DFT results

We ran r²SCAN on CsGaHP3O10 (P2/c) and found that its m*h (4° off [101]) is 2.8 m_e, its mh* (∥ b) is 3.4 m_e and its m*h (15° off [10−1]) is 3.9 m_e.
We ran r²SCAN+rVV10 on GaAgI₄ (I-4, tetragonal) and found that its hole effective mass in the ab plane is 1.4 m_e and its effective mass of holes in the c direction is 1.4 m_e.
We ran r²SCAN on ReCa₂Na₂O₆ (C2/m, monoclinic) and found that its hole effective mass along the a axis is 4.5 m_e.
We ran r²SCAN+U on TiPu₂F₈ (C2/m, monoclinic) and found that its hole effective mass along the a axis is 9.7 m_e and its mh* (∥ b) is 50 m_e.
When W₃SnCs₂O₁₂ (C2, monoclinic) is calculated with r²SCAN, the m*h (4° off [10−1]) is 4.0 m_e, the mh* (∥ b) is 7.5 m_e and the hole effective mass mh* at 24° from the (001) normal is 7.8 m_e.
We ran r²SCAN+U on MgV₂O₁₀P₂ (C2/m, monoclinic) and found that its mh* (∥ b) is 18 m_e.
We ran r²SCAN on HfMgN₂ (I4₁/amd, tetragonal) and found that its hole effective mass in the ab plane is 0.60 m_e and its effective mass of holes in the c direction is 0.72 m_e.
When MnN₂S₂ (P-1, triclinic) is calculated with r²SCAN+rVV10, the effective hole mass along a direction 6 degrees from the crystallographic b axis is 0.30 m_e and the m* of holes at 6° from the a-axis is 0.60 m_e.
We ran r²SCAN on Sn₃GeO₅ (P2₁, monoclinic) and found that its m* of holes at 2° from the a-axis is 0.69 m_e, its mh* (∥ b) is 0.88 m_e and its hole effective mass mh* at 2° from the (001) normal is 1.3 m_e.
We ran r²SCAN on HgCaTl₂F₆ (P-1, triclinic) and found that its m*h (2° off [01−1]) is 2.3 m_e, its m*h (10° off [1−1−1]) is 3.2 m_e and its m* of holes at 11° from the a-axis is 4.8 m_e.
We ran r²SCAN on Pm2Be2GeO7 (P-421m) and found that its hole effective mass in the ab plane is 24 m_e and its effective mass of holes in the c direction is 9.0 m_e.
We ran r²SCAN+rVV10 on Bi₂Na₈Se (Immm, orthorhombic) and found that its hole effective mass along the a axis is 0.23 m_e, its mh* (∥ b) is 1.5 m_e and its effective mass of holes in the c direction is 6.2 m_e.
We ran r²SCAN+rVV10 on C4H3N3O4Zn (Pca21) and found that its mh* (∥ b) is 3.0 m_e, its effective mass of holes in the c direction is 8.2 m_e and its hole effective mass along the a axis is 38 m_e.
We ran r²SCAN+U on AgNi₃H₂P₃O₁₂ (C2/c, monoclinic) and found that its m* of holes at 14° from the a-axis is 8.6 m_e and its hole effective mass mh* at 14° from the (001) normal is 11 m_e.
When C₁₀H₁₁NO₄ (P-1, triclinic) is calculated with r²SCAN+rVV10, the m*h (15° off [1−10]) is 19 m_e, the m*h (21° off [110]) is 22 m_e and the mh* (6° from c) is 40 m_e.
We ran r²SCAN on Ta₇BiO₁₉ (P-6c2, hexagonal) and found that its hole effective mass in the ab plane is 2.6 m_e and its effective mass of holes in the c direction is 6.1 m_e.